Crystal & Space group & Case & Theory & Remark & Result \\
\hline
L12 Al$_{3}$Nb & - & - & vdW-DF3-opt1 & - & density of states within about 0.2 eV of the Fermi energy 0.558 states/eV per atom; average band velocity magnitude at E$_{F}$ 5.263 10⁵ m/s \\
tetragonal Fe$_{2}$TiScC & P4/mmm & - & OFR2 & - & density of states within about 0.2 eV of the Fermi energy 1.154 states/eV per atom \\
rhombohedral In$_{5}$N$_{2}$P$_{2}$As & R3m & - & PBEsol & - & density of states within about 0.2 eV of the Fermi energy 0.086 states/eV per atom \\
W2CrMo & P4/mmm & - & r2SCAN+rVV10 & - & density of states within about 0.2 eV of the Fermi energy 0.480 states/eV per atom; average band velocity magnitude at E$_{F}$ 5.465 10⁵ m/s \\
tetragonal Hf$_{2}$Si & I4/mcm & +3% uniaxial strain along [100] & PBEsol & - & density of states within about 0.2 eV of the Fermi energy 0.412 states/eV per atom; strain energy 10.87 meV per atom; uniaxial tensile stress (negative in compression) 6.354 GPa \\
tetragonal InFeSc$_{2}$ & P4/mmm & (110) face, 9.0 Å film & PBEsol & doubtful & density of states within about 0.2 eV of the Fermi energy 1.105 states/eV per atom \\
orthorhombic GeZr$_{3}$C$_{3}$Sn & Pmm2 & - & SCAN & - & density of states within about 0.2 eV of the Fermi energy 0.440 states/eV per atom \\
Sc2Co3Pt & R-3m & - & r2SCAN & - & density of states within about 0.2 eV of the Fermi energy 0.482 states/eV per atom; spin polarization near E$_{F}$ -26.26 %; largest atomic spin magnetic moment 1.643 μ_B \\
Ba2GaO4 & I4/mmm & - & SCAN+rVV10 & - & density of states within about 0.2 eV of the Fermi energy 1.246 states/eV per atom \\
monoclinic WLuSr$_{2}$O$_{6}$ & C2/m & +2.25% shear strain between [100] and [010] & HSE06 & - & density of states within about 0.2 eV of the Fermi energy 0.305 states/eV per atom; strain energy 0.754 meV per atom; shear component of the stress tensor 0.822 GPa \\
tetragonal Ge$_{2}$SiC & P$\bar{4}$m2 & at 3 GPa & TPSS & - & density of states within about 0.2 eV of the Fermi energy 0.061 states/eV per atom \\
tetragonal BiSc$_{2}$O$_{2}$ & I4/mmm & - & WC & - & density of states within about 0.2 eV of the Fermi energy 0.113 states/eV per atom \\